Simulation summary

Within DFT-r2SCAN, antiferroelectric PbZrO3 is found to have a direction-averaged coefficient of linear thermal expansion (CLTE) at 300 K of 6.4 10⁻⁶/K, an average linear thermal expansion coefficient between 300 and 1000 K of 7.2 10⁻⁶/K, a full-QHA average linear expansion coefficient α at 300 K of 6.8 10⁻⁶/K, a mean Gruneisen coefficient γ(300 K) of 0.95, a thermal pressure coefficient at 300 K of 2.3 MPa/K and a ZPE-induced relative change in equilibrium volume of 0.41 % of volume.

Within PET-MAD-S 1.6 (machine-learned potential), RbLiZrF6 (P312, trigonal) is found to have a Voigt–Reuss–Hill shear modulus of 13.04 GPa, a VRH-averaged elastic modulus E of 33.90 GPa, a c11 of 50.65 GPa, a c12 of 22.65 GPa, a c13 of 17.17 GPa and a c33 of 41.67 GPa.